Simulation summary

compound; symmetry; system; theory; remark; result
double perovskite MoCaSr2O6; -; H interstitial (H_{i}); r2SCAN with HSE06 band edges; further charges may be stable; "E_ZPL (hole capture, initial charge 0) 3.09 eV; structural relaxation energy after a defect of charge 0 captures a hole 0.92 eV; ⟨ħω⟩ (h⁺ capture, initial q = 0) 74 meV; Huang–Rhys factor S (lower bound, hole capture, q = 0) 12.4; classical activation barrier to radiationless hole capture at a centre of charge 0 1.27 eV; free-to-bound emission peak (radiative hole capture, initial q = 0) 2.17 eV"
MnRbP2O7 (110); P2_1/c, monoclinic; terminated by O over a half-occupied layer of Rb2O2 and Rb; r2SCAN+U; -; "bulk CBM minus lowest unoccupied surface-state energy 0.58 eV; average surface stress (fxx + fyy)/2 (positive in tension) 1.7 N/m"
non-crystalline 82SiO2–6La2O3–8.7MgO–3.3K2O (mol%); -; -; r2SCAN+rVV10; "a learned potential made the glass; this method failed its lab check; its conductivities tend to be low"; "κAF at 300 K 0.774 W m⁻¹ K⁻¹; Dth at 300 K 0.420 mm²/s"
Au3In2Sn2 intermetallic; C2/m, monoclinic; -; r²SCAN; -; ρλ product along the least favorable axis 14.7 ×10⁻¹⁶ Ω m²
Ba4Ir2O9 (barium iridium oxide); P-3m1, trigonal; -; r²SCAN; -; "mean Bader basin volume V_Bader of Ba 23.7 Å^3; mean Bader basin volume V_Bader of Ir 11.2 Å^3; mean Bader basin volume V_Bader of O 13.5 Å^3"
KAuO2 (potassium aurate(III)); Pmmm, orthorhombic; -; r²SCAN; -; valence-band separation Ev1 − Ev2 1.51 eV
CaHf4Ir5; P4/mmm; -; r²SCAN; -; "imaginary part of the dielectric constant due to interband transitions at 0.5 eV 78; imaginary part of the dielectric constant due to interband transitions at 0.75 eV 65; imaginary part of the dielectric constant due to interband transitions at 1 eV 36; imaginary part of the dielectric constant due to interband transitions at 1.25 eV 21; imaginary part of the dielectric constant due to interband transitions at 1.5 eV 14; imaginary part of the dielectric constant due to interband transitions at 2 eV 10"
Tl3NpCl6; P21/c; -; r2SCAN+rVV10; -; "computed smallest direct band-gap energy Eg,dir 1.85 eV; computed fundamental gap including spin–orbit effects 1.47 eV"
Ti3W2O12 (titanium tungsten oxide); Pbcn, orthorhombic; -; r2SCAN with the gap of HSE06, with independent particles; -; max. principal RI (λ = 633 nm) 2.12
C4H8Cl4N3O2P3; Cc; -; r2SCAN+rVV10; -; "conduction-band effective mass at 13° from the c axis 10 mₑ; electron effective mass me* along the b direction 13 mₑ; effective electron mass at 13° to the a* axis 16 mₑ"
Hf4Ru5Al; P4/mmm; 99Ru Mössbauer spectrum; r²SCAN; -; ⟨δ⟩ relative to Ru metal -0.17 mm/s
SnP4O12; Pbcn, orthorhombic; -; r²SCAN; -; "formation energy relative to the convex hull 19 meV per atom; E_coh per atom 5.16 eV/atom; ρ_calc 3.02 g/cc; E_form (SOC) -2.168 eV/atom"
LaNi2GaAs; P4/nmm; -; r²SCAN; -; "real part of the dielectric function at 633 nm -0.02; imaginary part of the dielectric function at 633 nm 12"
non-crystalline 86.9Ta2O5–13.1SiO2 (mol%); -; -; r2SCAN+rVV10; a learned potential made the glass; "constant-volume specific heat (harmonic approximation, 500 K) 0.359 J/g·K; constant-volume specific heat (harmonic approximation, 600 K) 0.373 J/g·K"
CrNi3 intermetallic; P4/mmm, tetragonal; -; GAM; -; formation enthalpy 0.12 eV/atom
Sm3GaS6; Cmc21; -; r²SCAN; -; "ρ_calc 4.91 g/cc; E_compound − E_competing phases -15 meV per atom"